First-principles data

DFT-r2SCAN predicts that InSi23 [Pm-3n, No. 223] has an In 5s electron count per atom (filled states) of 1.6, an occupied In 5s band centre relative to EF of -4.09 eV, an In 5p electron count per atom (filled states) of 1.2, an occupied In 5p band centre relative to EF of -6.18 eV, a Si 3p electron count per atom (filled states) of 2.8 and an occupied Si 3p band centre relative to EF of -4.12 eV.
DFT-r2SCAN predicts that Sc6SiTe3S2 [C2/m, No. 12] has a Te 5p electron count per atom (filled states) of 4.7, an occupied Te 5p band centre relative to EF of -3.94 eV, a S 3p electron count per atom (filled states) of 4.8 and an occupied S 3p band centre relative to EF of -5.45 eV.
DFT-r2SCAN predicts that NbV3Ru2 [Cmmm] has a Nb 4d electron count per atom (filled states) of 4.5, an occupied Nb 4d band centre relative to EF of -2.38 eV, a V 3d electron count per atom (filled states) of 3.8, an occupied V 3d band centre relative to EF of -2.33 eV, a Ru 4d electron count per atom (filled states) of 7.3 and an occupied Ru 4d band centre relative to EF of -3.38 eV.
DFT-r2SCAN gives AgPd9Mg2 [P4/mmm, No. 123] a Pd 4d electron count per atom (filled states) of 9.4, an occupied Pd 4d band centre relative to EF of -2.48 eV, an Ag 4d electron count per atom (filled states) of 9.8 and an occupied Ag 4d band centre relative to EF of -4.44 eV.
r²SCAN+rVV10 predicts that SnIrSr5N2 [P4/mmm, No. 123] has an Ir 5d electron count per atom (filled states) of 7.7, an occupied Ir 5d band centre relative to EF of -3.05 eV, a Sn 5s electron count per atom (filled states) of 1.7, an occupied Sn 5s band centre relative to EF of -6.58 eV, a Sn 5p electron count per atom (filled states) of 4.4 and an occupied Sn 5p band centre relative to EF of -1.19 eV.
r²SCAN+rVV10 predicts that C13H8AuN3S2 [C2, No. 5] has a H 1s electron count per atom (filled states) of 0.7, an occupied H 1s band centre relative to the VBM of -6.14 eV, a S 3p electron count per atom (filled states) of 4.2 and an occupied S 3p band centre relative to the VBM of -2.36 eV.
r²SCAN+rVV10 predicts that C15H14FNO2 [P-1] has a C 2p electron count per atom (filled states) of 2.7, an occupied C 2p band centre relative to the VBM of -5.10 eV, a H 1s electron count per atom (filled states) of 0.6, an occupied H 1s band centre relative to the VBM of -6.07 eV, an O 2p electron count per atom (filled states) of 4.7 and an occupied O 2p band centre relative to the VBM of -3.99 eV.
DFT-r2SCAN predicts that La2Pt4Zn3Sn [P-4m2] has a La 5d electron count per atom (filled states) of 2.1, an occupied La 5d band centre relative to EF of -2.86 eV, a La 4f electron count per atom (filled states) of 0.2, an occupied La 4f band centre relative to EF of -2.08 eV, a Pt 5d electron count per atom (filled states) of 9.2 and an occupied Pt 5d band centre relative to EF of -3.40 eV.
r²SCAN+rVV10 predicts that HfLi2Fr2Po4 [C222, No. 21] has a Hf 5d electron count per atom (filled states) of 2.8, an occupied Hf 5d band centre relative to the VBM of -1.76 eV, a Po 6p electron count per atom (filled states) of 4.8 and an occupied Po 6p band centre relative to the VBM of -1.60 eV.
DFT-r2SCAN gives Pd8SnBi2 [C2/m] a Bi 6s electron count per atom (filled states) of 1.7, an occupied Bi 6s band centre relative to EF of -11.26 eV, a Bi 6p electron count per atom (filled states) of 3.1 and an occupied Bi 6p band centre relative to EF of -3.98 eV.
DFT-r2SCAN gives GaCoSm3S7 [P63, No. 173] a S 3p electron count per atom (filled states) of 4.7 and an occupied S 3p band centre relative to the VBM of -2.50 eV.
r²SCAN+rVV10 gives C16H12N2O5Pb [C2/c, No. 15] a N 2p electron count per atom (filled states) of 3.5, an occupied N 2p band centre relative to the VBM of -4.85 eV, a H 1s electron count per atom (filled states) of 0.7, an occupied H 1s band centre relative to the VBM of -6.08 eV, a Pb 6s electron count per atom (filled states) of 1.9 and an occupied Pb 6s band centre relative to the VBM of -5.28 eV.
r²SCAN+U predicts that VSF3 [P21/c, No. 14] has a V 3d electron count per atom (filled states) of 3.0, an occupied V 3d band centre relative to the VBM of -2.24 eV, a S 3p electron count per atom (filled states) of 3.8, an occupied S 3p band centre relative to the VBM of -3.13 eV, a F 2p electron count per atom (filled states) of 5.6 and an occupied F 2p band centre relative to the VBM of -4.72 eV.
DFT-r2SCAN predicts that Ga4PdIrSc2 [Amm2, No. 38] has a Sc 3d electron count per atom (filled states) of 1.8, an occupied Sc 3d band centre relative to EF of -2.04 eV, an Ir 5d electron count per atom (filled states) of 8.1, an occupied Ir 5d band centre relative to EF of -2.80 eV, a Pd 4d electron count per atom (filled states) of 9.2 and an occupied Pd 4d band centre relative to EF of -3.81 eV.
r²SCAN+U+rVV10 gives Tl2MnF5·H2O [Cmcm, No. 63] a Tl 6s electron count per atom (filled states) of 1.9, an occupied Tl 6s band centre relative to the VBM of -2.24 eV, a Tl 6p electron count per atom (filled states) of 0.5, an occupied Tl 6p band centre relative to the VBM of -3.56 eV, a Mn 3d electron count per atom (filled states) of 4.8 and an occupied Mn 3d band centre relative to the VBM of -3.46 eV.
DFT-r2SCAN predicts that Ag2CuSr2 [C2/m, No. 12] has a Cu 3d electron count per atom (filled states) of 9.9, an occupied Cu 3d band centre relative to EF of -2.65 eV, an Ag 4d electron count per atom (filled states) of 9.9 and an occupied Ag 4d band centre relative to EF of -5.09 eV.